Computed values

Within r2SCAN, Pd2Sn3 in P-3m1, no. 164 is found to have a min. optical phonon freq. at Γ (imag. as negative) of 43.85 cm^-1. Within r2SCAN, ZrTi2NiIr2Al3 in Amm2, no. 38 is found to have a number of 5d electrons per iridium atom in filled states of 8.0, an occupied Ir 5d band center relative to the Fermi level of -3.40 eV, a number of 3p electrons per aluminum atom in filled states of 2.4 and an occupied Al 3p band center relative to the Fermi level of -3.27 eV. Within r²SCAN+U, CaZnFe(AsO4)2(O2) in P-1, no. 2 is found to have a magnitude of CQ(Zn) of 26.9 MHz, a highest Zn NQR frequency of 7.14 MHz, an electric field gradient Vzz at Fe of 9.73 ×10²¹ V/m², an EFG asymmetry parameter η at the Fe site of 0.52, an electric field gradient Vzz at As of -9.78 ×10²¹ V/m² and an EFG asymmetry parameter η at the As site of 0.84. amorphous La75Si25 oxide was studied in r²SCAN with HSE06's shift (remark: a learned potential made the glass), where its theoretical Tauc gap equals 5.30 eV and its index of refraction at 633 nm equals 1.962. Within r2SCAN, Ca15AgIn31GeO64 in R3m, no. 160 is found to have a volume of 14.2 Å³/atom. Within HSE06, BaCuSeF in P4/nmm is found to have a magnetic moment per atom of 0.00 μB per atom. Within r²SCAN + spin-orbit coupling, p-type conduction in silver nitrate in R3c, no. 161 is found to have a Seebeck coefficient at 600 K and a carrier concentration of 1e+18 cm⁻³ of 850 μV K⁻¹, a Seebeck coefficient at 600 K and a carrier concentration of 1e+19 cm⁻³ of 651 μV K⁻¹, a Seebeck coefficient at 600 K and a carrier concentration of 1e+20 cm⁻³ of 453 μV K⁻¹ and a Seebeck coefficient at 600 K and a carrier concentration of 1e+21 cm⁻³ of 255 μV K⁻¹. Nb2Pt in P42/mnm, no. 136 was studied in r2SCAN, where its formation enthalpy equals -0.54 eV atom⁻¹. Within r2SCAN, Zr6CO2 in P-31m is found to have a volume of 16.2 Å³/atom. Within HSE06, Sb at the Sn position in SnGeO4 in I41md, no. 109 is found to have an E(+/0) - E_VBM of 3.04 eV and an E_CBM - E(+/0) of 0.01 eV. Sn interstitial migration in ordered zinc-blende SiGe (2+ charge state) was studied in HSE06 (remark: In r2SCAN, at the highest saddle, a mostly empty level lies below the host's valence edge, so the defect may not quite hold this charge there; At the highest saddle the closed shell isn't the lowest electronic state), where its ΔEm for three-dimensional migration equals 1.72 eV. Within PBEsol, Li2InO2F in P-3m1, no. 164 (remark: doubtful) is found to have a direction-averaged hole mass mh (harmonic mean) of 1.241 mₑ. Within r2SCAN, TaPd6Ga in P4/mmm, no. 123 is found to have a real part of the dielectric function at 633 nm of 5.1 and a dielectric loss factor ε″ at 633 nm wavelength of 35. La2Au4Ga3Si in P-4m2, no. 115 was studied in r2SCAN, where its real part of the dielectric function at 633 nm equals -1.4 and its dielectric loss factor ε″ at 633 nm wavelength equals 20. Within r2SCAN, YAuIn in P-62m, no. 189 is found to have a pressure dependence ∂νi/∂P of the highest-frequency vibration of 3.4 cm-1/GPa, a Gruneisen parameter of the highest phonon mode of 1.85, a lowest Grüneisen parameter among modes from 50 cm-1 upward of 1.85 and a K0 of 93 GPa. MgRu2Sn2 in P4/mbm, no. 127 was studied in r2SCAN, where its unscreened free-carrier plasma energy ħω_p equals 3.78 eV, its smallest eigenvalue of the unscreened plasma frequency tensor equals 3.52 eV, its energy of the lowest plasmon mode equals 1.00 eV, its width of the transparent region above the plasmon frequency equals 0.00 eV, its percentage of solar radiation absorbed by an opaque slab equals 50 % and its T_vis of a 10 nm film equals 33 %.